AgBiCr$_4$O$_{14}$ [I4]; r2SCAN meta-GGA; ⟨q$_{Bader}$⟩(Ag) 0.90 e; ⟨q$_{Bader}$⟩(Bi) 2.22 e; ⟨q$_{Bader}$⟩(Cr) 2.21 e; ⟨q$_{Bader}$⟩(O) -0.85 e
RaYbF$_5$ [C2/c]; r2SCAN meta-GGA; ⟨q$_{Bader}$⟩(Ra) 1.78 e; ⟨q$_{Bader}$⟩(Yb) 2.35 e; ⟨q$_{Bader}$⟩(F) -0.83 e
La2MgBi4 [P-4m2]; r2SCAN+rVV10; ⟨q$_{Bader}$⟩(La) 1.49 e; ⟨q$_{Bader}$⟩(Mg) 1.45 e; ⟨q$_{Bader}$⟩(Bi) -1.11 e
aluminate sodalite Sr$_4$Al$_6$WO$_{16}$ [I$\bar{4}$3m]; r2SCAN meta-GGA; ⟨q$_{Bader}$⟩(Sr) 1.67 e; ⟨q$_{Bader}$⟩(Al) 2.57 e; ⟨q$_{Bader}$⟩(W) 2.90 e; ⟨q$_{Bader}$⟩(O) -1.56 e
Ba$_2$Pt$_3$AgBi$_4$ [P$\bar{4}$m2]; r2SCAN+rVV10; ⟨q$_{Bader}$⟩(Ba) 1.31 e; ⟨q$_{Bader}$⟩(Pt) -1.04 e; ⟨q$_{Bader}$⟩(Ag) -0.20 e; ⟨q$_{Bader}$⟩(Bi) 0.17 e
YHf$_4$Ru$_5$ [P4/mmm]; r2SCAN meta-GGA; ⟨q$_{Bader}$⟩(Y) 1.51 e; ⟨q$_{Bader}$⟩(Hf) 1.59 e; ⟨q$_{Bader}$⟩(Ru) -1.57 e
Ni$_2$RhZn [Cmmm]; r2SCAN meta-GGA; ⟨q$_{Bader}$⟩(Ni) 0.00 e; ⟨q$_{Bader}$⟩(Rh) -0.36 e; ⟨q$_{Bader}$⟩(Zn) 0.36 e
K$_3$Ca$_2$TcO$_6$ [C2/m]; r2SCAN meta-GGA; ⟨q$_{Bader}$⟩(K) 0.81 e; ⟨q$_{Bader}$⟩(Ca) 1.55 e; ⟨q$_{Bader}$⟩(Tc) 2.27 e; ⟨q$_{Bader}$⟩(O) -1.30 e
Ag$_6$Zn$_5$Al [Cmmm]; r2SCAN meta-GGA; ⟨q$_{Bader}$⟩(Ag) -0.45 e; ⟨q$_{Bader}$⟩(Zn) 0.30 e; ⟨q$_{Bader}$⟩(Al) 1.20 e
IrS$_4$ [P2$_1$/c]; r2SCAN+rVV10; ⟨q$_{Bader}$⟩(Ir) 0.60 e; ⟨q$_{Bader}$⟩(S) -0.15 e
C$_9$H$_{10}$NO$_{12}$Tb [P$\bar{1}$]; r2SCAN+rVV10; ⟨q$_{Bader}$⟩(N) -1.35 e; ⟨q$_{Bader}$⟩(H) 0.59 e; ⟨q$_{Bader}$⟩(Tb) 2.32 e; ⟨q$_{Bader}$⟩(C) 0.92 e; ⟨q$_{Bader}$⟩(O) -1.27 e
Ba3In2MoO9 [Immm]; r2SCAN meta-GGA; ⟨q$_{Bader}$⟩(Ba) 1.60 e; ⟨q$_{Bader}$⟩(In) 1.97 e; ⟨q$_{Bader}$⟩(Mo) 2.86 e; ⟨q$_{Bader}$⟩(O) -1.29 e
TlBi$_3$O$_4$I$_2$ [Amm2]; r2SCAN meta-GGA; ⟨q$_{Bader}$⟩(Tl) 0.70 e; ⟨q$_{Bader}$⟩(Bi) 1.83 e; ⟨q$_{Bader}$⟩(O) -1.23 e; ⟨q$_{Bader}$⟩(I) -0.63 e
Mo$_{12}$Ge$_3$Si [Pmmm]; r2SCAN meta-GGA; ⟨q$_{Bader}$⟩(Mo) 0.21 e; ⟨q$_{Bader}$⟩(Ge) -0.63 e; ⟨q$_{Bader}$⟩(Si) -0.61 e
CeCoSi$_2$ [Cmcm]; r2SCAN meta-GGA; ⟨q$_{Bader}$⟩(Ce) 1.47 e; ⟨q$_{Bader}$⟩(Co) -0.84 e; ⟨q$_{Bader}$⟩(Si) -0.32 e
K$_3$CeSc$_3$Se$_8$ [R$\bar{3}$m]; r2SCAN+rVV10; ⟨q$_{Bader}$⟩(K) 0.80 e; ⟨q$_{Bader}$⟩(Ce) 1.83 e; ⟨q$_{Bader}$⟩(Sc) 1.82 e; ⟨q$_{Bader}$⟩(Se) -1.21 e
C$_{12}$H$_{20}$ [P$\bar{1}$]; r2SCAN+rVV10; ⟨q$_{Bader}$⟩(C) 0.01 e; ⟨q$_{Bader}$⟩(H) -0.01 e
SrSiO$_3$ [Pna2$_1$]; r2SCAN meta-GGA; ⟨q$_{Bader}$⟩(Sr) 1.67 e; ⟨q$_{Bader}$⟩(Si) 3.31 e; ⟨q$_{Bader}$⟩(O) -1.66 e
RhPt [C2/m]; r2SCAN meta-GGA; ⟨q$_{Bader}$⟩(Rh) 0.17 e; ⟨q$_{Bader}$⟩(Pt) -0.17 e
Ca$_2$La$_3$Ge$_3$ [P6$_3$/mcm]; r2SCAN meta-GGA; ⟨q$_{Bader}$⟩(Ca) 1.31 e; ⟨q$_{Bader}$⟩(La) 1.27 e; ⟨q$_{Bader}$⟩(Ge) -2.13 e
Rh$_3$Pt$_7$ [C2/m]; r2SCAN meta-GGA; ⟨q$_{Bader}$⟩(Rh) 0.27 e; ⟨q$_{Bader}$⟩(Pt) -0.11 e
C10H18AgN3O6 [P-1, no. 2]; r2SCAN+rVV10; ⟨q$_{Bader}$⟩(Ag) 0.57 e; ⟨q$_{Bader}$⟩(C) 0.27 e; ⟨q$_{Bader}$⟩(O) -1.01 e; ⟨q$_{Bader}$⟩(N) -0.65 e; ⟨q$_{Bader}$⟩(H) 0.27 e
Pd$_2$InSn [Imma]; r2SCAN meta-GGA; ⟨q$_{Bader}$⟩(Pd) -0.54 e; ⟨q$_{Bader}$⟩(In) 0.58 e; ⟨q$_{Bader}$⟩(Sn) 0.51 e
La$_3$NTe$_3$ [C2/m]; r2SCAN+rVV10; ⟨q$_{Bader}$⟩(La) 1.79 e; ⟨q$_{Bader}$⟩(N) -1.70 e; ⟨q$_{Bader}$⟩(Te) -1.22 e